Computed values

At the r2SCAN level, monoclinic GaPd2Si (P21) shows a total magnetic moment per formula unit of 0.00 μB.
At the r2SCAN+rVV10 level, rhombohedral InSbTe3 (R3m) shows a total spin moment of 0.00 μB/formula unit.
At the r2SCAN level, rhombohedral AlFe8 (R-3) shows a net magnetic moment of 20.17 μB/formula unit.
According to r2SCAN, monoclinic O24PtTi11 (Cm) has a M_tot per f.u. of 0.00 Bohr magnetons.
According to r2SCAN, tetragonal AlTc2 (I4/mmm) has a total spin moment of 0.00 μB per formula unit.
At the rev-vdW-DF2 level, Sr2FeO3Cl (P4/nmm) (remark: other calculations of this phase find no net moment) shows a magnetic moment of 4.22 μB per formula unit.
According to r2SCAN, tetragonal NiPd4V5 (P4/mmm) has a total spin moment per formula unit of 0.00 μB.
At the r2SCAN+rVV10 level, orthorhombic Sb2Sc5Si2 (Cmce) shows a total magnetic moment of 0.00 μB/formula unit.
At the r2SCAN level, MoMnSb (F-43m) shows a net moment of 0.00 μB/formula unit.
According to r2SCAN+rVV10, GaAlWO6 (P-421m) has a total spin moment of 0.00 μB/formula unit.
At the r2SCAN+rVV10 level, triclinic PS4Sb (P-1) shows a net magnetisation of 0.00 μB per formula unit.
At the r2SCAN level, BaFeRhAs2 (I-4m2) shows a magnetic moment per formula unit of 0.00 μB.
At the r2SCAN level, Th3Si2 (P4/mbm) shows a net moment of 0.00 μB/formula unit.
At the r2SCAN level, orthorhombic Co5In6Ni (Cmmm) (remark: another spin order may be lower) shows a magnetic moment of 4.75 μB per formula unit.
At the PBEsol level, FeCoPtNi5 (P4/mmm) (remark: another spin order may be lower) shows a net moment per formula unit of 8.28 μB.
At the PBEsol level, orthorhombic Ba11NaNd6Zn36 (Imm2) (remark: 4f moments left out) shows a total magnetic moment per formula unit of 0.00 μB.
At the r2SCAN level, monoclinic AlF7Pb (P21) shows a net magnetisation of 0.00 μB per formula unit.
At the r2SCAN level, orthorhombic B4Er4Mn3Ni13 (Amm2) (remark: 4f moments left out) shows a magnetic moment per formula unit of 0.00 μB.
At the r2SCAN level, monoclinic Al2CrN3Y6 (C2/m) (remark: not the ground state) shows a total magnetic moment per formula unit of 4.64 μB.
At the PBEsol level, hexagonal Co2MoNi3 (P-6m2) (remark: another spin order may be lower) shows a magnetic moment of 4.63 μB/formula unit.
At the r2SCAN+rVV10 level, TlCuO (I-4) shows a net magnetic moment of 0.00 μB/formula unit.
At the PBE0 level, hexagonal Li2O2 (P63/mmc) shows a magnetic moment per formula unit of 0.00 μB.
At the r2SCAN level, triclinic Li4O5Te (P-1) shows a net magnetisation of 0.00 μB per formula unit.
According to r2SCAN+rVV10, Se2S (P2/c) has a net magnetic moment of 0.00 μB per formula unit.